Simulation summary

[r2SCAN+rVV10] C₆H₂Cl₂INO₂ (space group Pnma, no. 62): mean Bader basin volume V_Bader of C = 9.7 Å³, mean Bader basin volume V_Bader of H = 5.9 Å³, mean Bader basin volume V_Bader of O = 16.4 Å³, mean Bader basin volume V_Bader of N = 6.6 Å³, mean Bader basin volume V_Bader of I = 42.6 Å³, mean Bader basin volume V_Bader of Cl = 29.3 Å³
[r²SCAN] Ti₄Sb₂AsP (space group P3̄m1, no. 164): mean Bader basin volume V_Bader of Ti = 10.7 Å³, mean Bader basin volume V_Bader of Sb = 29.3 Å³, mean Bader basin volume V_Bader of As = 24.3 Å³, mean Bader basin volume V_Bader of P = 22.6 Å³